r2SCAN meta-GGA predicts that Rb$_{3}$(CO$_{3}$)F [R-3c] has a unit cell volume (hexagonal axes, 48 atoms) of 898.6 Å³. DFT-LDA predicts that HfZrCl6 [P-31m] has a unit cell volume of 192.8 Å³ and a number of formula units Z of 1. HISS gives LiTaIrAl [F-43m] a unit cell volume of 226.4 Å³, a number of formula units Z of 4 and a volume per atom of 14.15 Å³. r2SCAN+rVV10 gives BaIrNiCu [R3m] a unit cell volume (hexagonal axes, 12 atoms) of 247.8 Å³. r2SCAN meta-GGA gives PtCu$_{6}$ [R-3m] a unit cell volume (hexagonal axes, 21 atoms) of 257.8 Å³. PBEsol+D3 predicts that CsMgZn$_{3}$As$_{3}$ [Pmm2] has a unit cell volume of 181.6 Å³ and a number of atoms in the cell of 8. vdW-DF-cx predicts that TiNb$_{2}$C$_{2}$ [R-3m] has a unit cell volume (hexagonal axes) of 184.8 Å³, a number of atoms in the cell of 15 and a volume per atom of 12.32 Å³. HSE06 hybrid DFT predicts that PbV2O6 [C2/m] has a unit cell volume (18 atoms) of 297.6 Å³. SevenNet-0 (machine-learned potential) gives YGa2AlN4 [Pmm2] a unit cell volume of 103.5 Å³ and a number of formula units Z of 1. r2SCAN meta-GGA gives Sc$_{2}$PdSb$_{3}$ [P-4m2] a unit cell volume (6 atoms) of 136.7 Å³. r2SCAN+D3 gives spinel CdCr2Se4 [Fd-3m] (remark: D3 may have made this false) a unit cell volume (Z = 8) of 1240 Å³. r2SCAN meta-GGA gives Mg3ZnGe2O8 [R-3m] a unit cell volume (hexagonal axes) of 424.1 Å³ and a number of formula units Z of 3. DFT (PBE) predicts that Ni$_{5}$CuTe$_{2}$ [I4/mmm] has a unit cell volume (Z = 2) of 266.6 Å³ and a volume per atom of 16.66 Å³. HSE06 hybrid DFT predicts that Ca$_{2}$SnO$_{4}$ (calcium orthostannate) [Pbam] has a unit cell volume (Z = 2) of 183.1 Å³. MACE-MPA-0 (machine-learned potential) predicts that HfZrSi2O8 [P-4m2] has a unit cell volume of 128.6 Å³ and a number of formula units Z of 1. rVV10 gives C$_{4}$H$_{4}$O$_{2}$ [P2$_{1}$] a unit cell volume of 197.0 Å³ and a number of atoms in the cell of 20. HISS predicts that ZrGeO$_{4}$ (zirconium germanate) [P4/nbm] has a unit cell volume (12 atoms) of 121.6 Å³. r2SCAN meta-GGA predicts that Y$_{5}$Mg$_{4}$Ag [P4/mmm] has a unit cell volume (10 atoms) of 268.5 Å³. r2SCAN+D4 gives ZrTiS$_{4}$ [P2/m] a unit cell volume of 128.0 Å³ and a number of formula units Z of 1. SevenNet-0 (machine-learned potential) predicts that WSb2 [Fdd2] has a unit cell volume (48 atoms) of 1092 Å³. DFT-LDA gives HfMnCuRh [F-43m] a unit cell volume of 230.2 Å³, a number of atoms in the cell of 16 and a volume per atom of 14.39 Å³. r2SCAN+rVV10 gives Zr$_{2}$CrN [R-3m] a unit cell volume (hexagonal axes, 12 atoms) of 199.6 Å³ and a volume per atom of 16.64 Å³. MACE-MPA-0 (machine-learned potential) predicts that NbAs (niobium arsenide) [I4$_{1}$md] has a unit cell volume (8 atoms) of 139.6 Å³. r2SCAN meta-GGA predicts that HfV2Pd2 [Cmcm] has a unit cell volume of 311.0 Å³, a number of formula units Z of 4 and a volume per atom of 15.55 Å³. TPSS gives Au$_{3}$Cd [Fm-3m] a unit cell volume (Z = 4) of 289.8 Å³. r2SCAN meta-GGA predicts that CaLuHfN$_{3}$ [P3$_{1}$12] has a unit cell volume (Z = 3) of 235.1 Å³ and a volume per atom of 13.06 Å³. PET-MAD-S 1.6+D3(BJ) (machine-learned potential) gives HfSn2S5Se [Cm] a unit cell volume of 420.3 Å³ and a number of atoms in the cell of 18. PBE+D3(BJ)+U gives MgCdZn$_{2}$S$_{4}$ [P3m1] a unit cell volume of 168.5 Å³ and a number of formula units Z of 1. optPBE-vdW predicts that CrHfAs$_{2}$ [P-3m1] has a unit cell volume of 74.55 Å³, a number of atoms in the cell of 4 and a volume per atom of 18.64 Å³. HSE06 hybrid DFT predicts that double perovskite Sr$_{2}$MnTeO$_{6}$ [P2$_{1}$/c] has a unit cell volume of 259.8 Å³ and a number of formula units Z of 2. r2SCAN+U predicts that K$_{2}$Fe$_{3}$O$_{6}$ [P-1] has a unit cell volume of 145.9 Å³, a number of formula units Z of 1 and a volume per atom of 13.26 Å³. rev-vdW-DF2 predicts that Cs$_{3}$As (cesium arsenide) [P6$_{3}$cm] has a unit cell volume (Z = 6) of 1112 Å³ and a volume per atom of 46.32 Å³.